Crystal  Space group  Theory  Result
Hf3SnS8  P-3m1  PBE+D3(BJ)  unit cell volume (Z = 1) 261.4 Å³; volume per atom 21.78 Å³
Y2ZnIn  Imm2  r2SCAN  unit cell volume (Z = 2) 198.2 Å³
trirutile-type MgTa₂O₆  -  PBE  unit cell volume (18 atoms) 210.9 Å³; volume per atom 11.72 Å³
hexagonal LiGdSi  P6̄2m  r2SCAN  unit cell volume 186.0 Å³; number of formula units Z 3
BaO  Cmcm  r2SCANh  unit cell volume 176.0 Å³; number of atoms in the cell 8
orthorhombic Lu₂SSe₂  Immm  PBEsol  unit cell volume 250.4 Å³; number of formula units Z 2
rock-salt PbSe  Fm-3m  PBEsol  unit cell volume (Z = 4) 227.4 Å³
Cu2Si  Fm-3m  PBEsol  unit cell volume 162.6 Å³; number of atoms in the cell 12